Simulation summary

We ran GGA-PBEsol on Sc3As2S (space group P-3m1, no. 164) (+1.2% biaxial strain parallel to (0001)) and found that its softest optical mode frequency at q = 0 (negative if unstable) is 121.0 cm⁻¹. We ran GGA-PBEsol on VPt2Ga (space group Fm-3m, no. 225) (same cell size and shape as VNi2Ga) and found that its magnetization M is 0.3 Bohr magnetons per atom. When O_{P} in Na4HgP2 (space group R-3m, no. 166) (growth conditions most conducive to defect formation) is calculated with r2SCAN+rVV10 with HSE06 band edges (remark: further charges may be stable), the E_f(q = +1, EF = E_VBM) is 1.85 eV, the E_f(q = 0, EF = E_VBM) is 2.89 eV and the E_f(q = -1, EF = E_VBM) is 3.86 eV. We ran r2SCAN with HSE06 band edges on Mg on Ga's site in GaVO4 (space group Cmcm) (in the growth that favours it most) (remark: further charges may be stable) and found that its E_f(q = +1, EF = E_VBM) is 2.16 eV, its E_f(q = 0, EF = E_VBM) is 2.16 eV and its E_f(q = -1, EF = E_VBM) is 2.85 eV. When FeMo2Se4 (space group P-1, no. 2) is calculated with r²SCAN, the splitting of the top two valence bands is 0.12 eV. When ZrTa2C2 (space group Immm, no. 71) is calculated with SCAN+rVV10, the heat of formation is -0.8 eV per atom. When HfV2O4 (space group I4_1/amd, no. 141) is calculated with GGA-PBEsol (remark: without LO-TO splitting), the highest Γ-point phonon frequency is 671 cm⁻¹. When BaLaNi2P2 (space group P-3m1, no. 164) is calculated with TPSS, the N(E) within ~0.2 eV of EF is 0.400 states/eV per atom.